Zn6Au5La3 (space group Immm) by DFT-r2SCAN → mean Bader charge (La) 1.57 e, mean Bader charge (Au) -1.13 e, mean Bader charge (Zn) 0.16 e
La2Pt4Ga3Bi (space group P-4m2) by DFT-r2SCAN → mean Bader charge (La) 1.69 e, mean Bader charge (Pt) -1.23 e, mean Bader charge (Ga) 0.44 e, mean Bader charge (Bi) 0.24 e
Sn2CoLa (space group Pnma) by DFT-r2SCAN → mean Bader charge (La) 1.49 e, mean Bader charge (Co) -0.40 e, mean Bader charge (Sn) -0.55 e
Ga2RuSc6 (space group P-62m) by DFT-r2SCAN → mean Bader charge (Sc) 1.35 e, mean Bader charge (Ru) -3.48 e, mean Bader charge (Ga) -2.30 e